NiPdS4 (#15)
functional: r2SCAN+rVV10
interband imaginary permittivity ε″ at 0.5 eV: 2.4
interband imaginary permittivity ε″ at 0.75 eV: 7.2
interband imaginary permittivity ε″ at 1 eV: 15
interband imaginary permittivity ε″ at 1.25 eV: 15
interband imaginary permittivity ε″ at 1.5 eV: 19
interband imaginary permittivity ε″ at 2 eV: 8.9

CrMo2W6 (#69)
functional: DFT (r2SCAN)
interband imaginary permittivity ε″ at 3 eV: 22
interband imaginary permittivity ε″ at 5 eV: 23

RbCuCoSe3 (P21/m)
functional: DFT (r2SCAN)
interband imaginary permittivity ε″ at 0.5 eV: 14
interband imaginary permittivity ε″ at 0.75 eV: 9.0
interband imaginary permittivity ε″ at 1 eV: 3.9
interband imaginary permittivity ε″ at 1.25 eV: 5.1
interband imaginary permittivity ε″ at 1.5 eV: 5.3
interband imaginary permittivity ε″ at 2 eV: 11

Fe2IrPd (#123)
functional: DFT (r2SCAN)
interband imaginary permittivity ε″ at 0.5 eV: 26
interband imaginary permittivity ε″ at 0.75 eV: 33
interband imaginary permittivity ε″ at 1 eV: 42
interband imaginary permittivity ε″ at 1.25 eV: 52
interband imaginary permittivity ε″ at 1.5 eV: 45
interband imaginary permittivity ε″ at 2 eV: 37

Ag2Ba2Ga3 (#12)
functional: DFT (r2SCAN)
interband imaginary permittivity ε″ at 3 eV: 9.5
interband imaginary permittivity ε″ at 5 eV: 4.6

BiCScY2 (#123)
functional: DFT (r2SCAN)
interband imaginary permittivity ε″ at 0.5 eV: 28
interband imaginary permittivity ε″ at 0.75 eV: 21
interband imaginary permittivity ε″ at 1 eV: 21
interband imaginary permittivity ε″ at 1.25 eV: 15
interband imaginary permittivity ε″ at 1.5 eV: 14
interband imaginary permittivity ε″ at 2 eV: 8.0

CaLaPdAg (F-43m)
functional: DFT (r2SCAN)
interband imaginary permittivity ε″ at 3 eV: 8.5
interband imaginary permittivity ε″ at 5 eV: 7.5

CuNi3 (#187)
functional: DFT (r2SCAN)
interband imaginary permittivity ε″ at 0.5 eV: 105
interband imaginary permittivity ε″ at 0.75 eV: 72
interband imaginary permittivity ε″ at 1 eV: 51
interband imaginary permittivity ε″ at 1.25 eV: 36
interband imaginary permittivity ε″ at 1.5 eV: 34
interband imaginary permittivity ε″ at 2 eV: 23

ScAu (Pnma)
functional: DFT (r2SCAN)
interband imaginary permittivity ε″ at 3 eV: 11
interband imaginary permittivity ε″ at 5 eV: 7.1

Hf2MgNZr (#123)
functional: DFT (r2SCAN)
interband imaginary permittivity ε″ at 3 eV: 15
interband imaginary permittivity ε″ at 5 eV: 6.0

Au2AsP2 (C2/m)
functional: DFT (r2SCAN)
interband imaginary permittivity ε″ at 0.5 eV: 2.7
interband imaginary permittivity ε″ at 0.75 eV: 3.0
interband imaginary permittivity ε″ at 1 eV: 5.4
interband imaginary permittivity ε″ at 1.25 eV: 9.9
interband imaginary permittivity ε″ at 1.5 eV: 11
interband imaginary permittivity ε″ at 2 eV: 15

GaLaRh2Si (#107)
functional: DFT (r2SCAN)
interband imaginary permittivity ε″ at 0.5 eV: 25
interband imaginary permittivity ε″ at 0.75 eV: 32
interband imaginary permittivity ε″ at 1 eV: 34
interband imaginary permittivity ε″ at 1.25 eV: 22
interband imaginary permittivity ε″ at 1.5 eV: 17
interband imaginary permittivity ε″ at 2 eV: 15

AuFeY2 (#123)
functional: DFT (r2SCAN)
interband imaginary permittivity ε″ at 0.5 eV: 81
interband imaginary permittivity ε″ at 0.75 eV: 46
interband imaginary permittivity ε″ at 1 eV: 31
interband imaginary permittivity ε″ at 1.25 eV: 29
interband imaginary permittivity ε″ at 1.5 eV: 18
interband imaginary permittivity ε″ at 2 eV: 9.0

Au3Ba2Ge4Pt (#115)
functional: DFT (r2SCAN)
interband imaginary permittivity ε″ at 0.5 eV: 51
interband imaginary permittivity ε″ at 0.75 eV: 25
interband imaginary permittivity ε″ at 1 eV: 32
interband imaginary permittivity ε″ at 1.25 eV: 23
interband imaginary permittivity ε″ at 1.5 eV: 16
interband imaginary permittivity ε″ at 2 eV: 15

OSc2TiZn (#123)
functional: DFT (r2SCAN)
interband imaginary permittivity ε″ at 3 eV: 12
interband imaginary permittivity ε″ at 5 eV: 6.9

CuGe2Zr2 (#12)
functional: DFT (r2SCAN)
interband imaginary permittivity ε″ at 3 eV: 15
interband imaginary permittivity ε″ at 5 eV: 12